Simulation summary

We ran r2SCAN on Ag₃Cu₃P₂S₈ (P1, #1) (for T = 300 K) and found that its lattice thermal conductivity along the a axis is 0.61 W m⁻¹ K⁻¹, its κph ∥ b is 0.55 W m⁻¹ K⁻¹ and its κ_lat (c axis) is 0.64 W m⁻¹ K⁻¹.
When the (0001) surface of ErMg2 (P63/mmc) (ending in half a plane of Mg over Er) is calculated with r2SCAN, the isotropic surface stress f (tensile positive) is 1.2 N/m.
When La5Ag4 (C2/m) is calculated with r2SCAN (remark: metallic, and in good metals electrons carry most of the heat), the K/G is 3.75, the longitudinal acoustic velocity is 2.95 km/s, the vt is 1.31 km/s, the average elastic wave velocity vm is 1.48 km/s, the Debye temperature is 141 K and the κ_min is 0.32 W m⁻¹ K⁻¹.
When MgSb2O6 (P42/mnm) (at 600 K) is calculated with r2SCAN, the phonon thermal conductivity in the a direction inside one 100 nm grain is 7.8 W m⁻¹ K⁻¹, the intragrain lattice thermal conductivity along b for a grain size of 100 nm is 7.8 W m⁻¹ K⁻¹ and the κL along c in a single 100 nm grain is 8.1 W m⁻¹ K⁻¹.
When CsPbDyI₆ (P312, #149) is calculated with r2SCAN+rVV10, the formation energy per atom is -1.3 eV atom⁻¹.
We ran r2SCAN on VRu₂Rh₅ (Fmm2, #42) and found that its 3d-projected local density of states at the Fermi level per eV per vanadium atom is 1.14, its 4d-projected local density of states at the Fermi level per eV per ruthenium atom is 1.18 and its 4d-projected local density of states at the Fermi level per eV per rhodium atom is 0.90.
When B20 PtAl (+2.4% [111] uniaxial strain) is calculated with r2SCAN-L, the DOS within ~0.2 eV of EF is 0.223 states/eV per atom, the E_strain is 4.863 meV per atom and the uniaxial stress σ (positive in tension) is 4.429 GPa.
We ran r2SCAN on the (110) surface of NbZn2Al (P4/mmm) and found that its work function Φ is 4.2 eV.
We ran r2SCAN on ZrRu₄Sn₃ (I4/mmm, #139) and found that its DOS(EF) is 0.23 per eV per atom.
When ordered Cd₀.₆Hg₀.₄Se (R3m, #160) (-1% equibiaxial strain in (10-10)) is calculated with PET-OMat-S (machine-learned potential), the atomic volume is 30 A^3/atom.
When La₈Ir₃Pt₂ (P-1, #2) is calculated with r2SCAN, the B0 is 35 GPa.
When La₇Pd₂Zn (P4/mbm, #127) is calculated with r2SCAN, the ΔE_hull is 0.0 meV per atom, the atomisation energy per atom is 4.15 eV atom⁻¹ and the ρ is 6.74 g/cm3.